When orthorhombic FeTeS (space group Pmn2$_{1}$) is calculated with DFT-r2SCAN, the energy above hull (E$_{hull}$) is 171 meV per atom, the cohesion energy is 3.49 eV/atom, the ρ$_{calc}$ is 6.91 g/cm^3 and the formation energy with SOC is -0.192 eV/atom.

When monoclinic PaPb$_{2}$Cs$_{3}$Te$_{6}$ (space group C2/m) is calculated with r2SCAN+rVV10, the energy above hull (E$_{hull}$) is 0.0 meV per atom, the cohesion energy is 3.57 eV/atom, the ρ$_{calc}$ is 6.09 g/cm^3 and the formation energy with SOC is -1.007 eV/atom.

When monoclinic C$_{8}$H$_{8}$F$_{6}$N$_{2}$O$_{4}$S$_{2}$ (space group Cc) is calculated with r2SCAN+rVV10, the energy above hull (E$_{hull}$) is 326 meV per atom, the cohesion energy is 4.46 eV/atom and the ρ$_{calc}$ is 1.93 g/cm^3.

We ran r2SCAN+rVV10 on trigonal BiCl$_{3}$ (space group P$\bar{3}$1m) and found that its energy above hull (E$_{hull}$) is 33 meV per atom, its cohesion energy is 2.82 eV/atom, its ρ$_{calc}$ is 4.23 g/cm^3 and its formation energy with SOC is -1.087 eV/atom. Experiment gives BiCl3 (Pna21) a cohesive energy of 951.2 kJ/mol (298 K, enthalpy of atomisation at 298.15 K) and a density of 4.75 g/cm³ (given as specific gravity). Experiment gives BiCl3 (phase not stated) a formation enthalpy of -379 kJ/mol (298 K).

When orthorhombic NbCuCs$_{2}$S$_{4}$ (space group Fddd) is calculated with r2SCAN+rVV10, the energy above hull (E$_{hull}$) is 0.0 meV per atom, the cohesion energy is 4.39 eV/atom and the ρ$_{calc}$ is 3.80 g/cm^3.

When monoclinic NiSrF$_{4}$ (space group P2$_{1}$/c) is calculated with r2SCAN+U, the energy above hull (E$_{hull}$) is 20 meV per atom and the ρ$_{calc}$ is 4.53 g/cm^3.

When orthorhombic Ba$_{3}$SiI$_{2}$ (space group Fddd) is calculated with r2SCAN+rVV10, the energy above hull (E$_{hull}$) is 0.0 meV per atom, the cohesion energy is 3.74 eV/atom, the ρ$_{calc}$ is 4.43 g/cm^3 and the formation energy with SOC is -1.336 eV/atom.

We ran DFT-r2SCAN on hexagonal Ce$_{2}$HSe$_{2}$F (space group P$\bar{6}$m2) and found that its energy above hull (E$_{hull}$) is 6 meV per atom, its cohesion energy is 5.15 eV/atom and its ρ$_{calc}$ is 6.37 g/cm^3.